Q: What does a learned potential, harmonic, on a structure that the potential relaxed and DFT didn't give for CuAlZrSiN4 (Pc)?
A: The upper-to-lower edge frequency ratio of the lowest phonon band gap (machine-learning potential, 1 if no gap) is 1.18, the ZPE (MLIP) is 84.7 meV/atom and the vibrational contribution to the entropy at T = 298 K (ML potential) is 130.4 J/(mol K).

Q: What does a learned potential, harmonic, on a structure that the potential relaxed and DFT didn't give for InGa2AlO6 (Pna2_1)?
A: The upper-to-lower edge frequency ratio of the lowest phonon band gap (machine-learning potential, 1 if no gap) is 1, the ZPE (MLIP) is 75.9 meV/atom and the vibrational contribution to the entropy at T = 298 K (ML potential) is 167 J/(mol K).

Q: What does PET-MAD, harmonic, on a structure that the potential relaxed and DFT didn't give for PdAs2S4 (P2_1/c)?
A: The upper-to-lower edge frequency ratio of the lowest phonon band gap (machine-learning potential, 1 if no gap) is 1.41, the ZPE (MLIP) is 39.1 meV/atom and the vibrational contribution to the entropy at T = 298 K (ML potential) is 216.3 J/(mol K).

Task: estimate the a learned potential, harmonic, on a structure that the potential relaxed and DFT didn't result for Sc3Se3S (Cm).
Answer: upper-to-lower edge frequency ratio of the lowest phonon band gap (machine-learning potential, 1 if no gap) 1, ZPE (MLIP) 35.1 meV/atom and vibrational contribution to the entropy at T = 298 K (ML potential) 212.8 J/(mol K)